We ran DFT-r2SCAN on Ti3O in P312 (at 300 K) and found that its phonon frequency below which 50% of the heat is carried is 105 cm⁻¹ and its phonon frequency below which 90% of the heat is carried is 201 cm⁻¹. When KCuZrTe3 in P21/m is calculated with r2SCAN+rVV10, the EFG tensor eigenvalue Vzz for K is 0.78 ×10²¹ V/m², the electric field gradient asymmetry η at the potassium nucleus is 0.97, the magnitude of the K quadrupole coupling constant is 1.14 MHz, the highest pure quadrupole resonance frequency of potassium is 0.655 MHz, the EFG tensor eigenvalue Vzz for Cu is 1.76 ×10²¹ V/m² and the electric field gradient asymmetry η at the copper nucleus is 0.03. When Cl6 Ir1 Li1 Rb1 in P312, no. 149 is calculated with r2SCAN+rVV10, the effective mass of holes in the a–b plane is 4.6 m_0 and the hole mass parallel to the c-axis is 5.8 m_0. When Y11Zn4Al9 in Cmmm is calculated with DFT-r2SCAN, the perceptual lightness L* is 79, the CIE a* is 2, the b* is 0.00 and the CIE 1976 a,b chroma is 2. We ran DFT-PBEsol on As7 Ga2 In5 in R3m, no. 160 and found that its lowest q = 0 optical phonon frequency ν_opt (minus sign if imaginary) is 25.49 cm⁻¹, its average lattice thermal conductivity at room temperature is 12.50 W/(m·K), its lattice thermal conductivity perpendicular to the c axis at room temperature is 13.35 W/(m·K), its c-axis lattice thermal conductivity at room temperature is 10.80 W/(m·K) and its Tr(κL)/3 at room temperature with zero isotopic mass variance is 12.54 W/(m·K). When Cu (111) bonded to Mg-terminated KMgF3 (001) is calculated with r2SCAN+rVV10 (remark: this method failed a lab check: a work of adhesion's change between two substrates), the work of separation is 0.490 J/m², the adhesion work (no more than twice the surface energy of the metal) is 0.489 J/m² and the contact angle θ is 137 °. When InPuCl4 in C2/c is calculated with r2SCAN+U, the distance to the convex hull is 39 meV per atom and the crystal density is 4.31 g/cm³. When L21 AgAuZn2 is calculated with DFT-r2SCAN, the closest Ag–Zn contact distance is 2.72 Å and the closest Au–Zn contact distance is 2.72 Å. When Ca1 Co1 Mg1 S4 Sn1 in Pm, no. 6 is calculated with DFT-r2SCAN, the calculated lowest direct bandgap is 0.82 eV. We ran DFT-r2SCAN on Ag1 Co1 La3 in C2/m, no. 12 and found that its imaginary part of the interband dielectric function at 0.5 eV is 86, its imaginary part of the interband dielectric function at 0.75 eV is 61, its imaginary part of the interband dielectric function at 1 eV is 44, its imaginary part of the interband dielectric function at 1.25 eV is 34, its imaginary part of the interband dielectric function at 1.5 eV is 30 and its imaginary part of the interband dielectric function at 2 eV is 21. We ran r2SCAN+rVV10 with HSE06 band edges on single-layer α-In2Se3 (tetrahedral In down) in contact with Sc (10-10) (remark: the sheet didn't stay whole; this method failed a lab check: a barrier's change between two contacts, against spectra) and found that its n-type SBH is 0.398 eV and its p-type SBH is 1.14 eV. When Cu2 S1 Te1 in P-4m2, no. 115 is calculated with r2SCAN+rVV10, the Λ50 at room temperature (phonon BTE, r2SCAN) is 50.6 nm and the fractional four-phonon contribution to the inverse lifetime of heat-carrying phonons at room temperature from Boltzmann transport theory at the r2SCAN level is 20.7 %.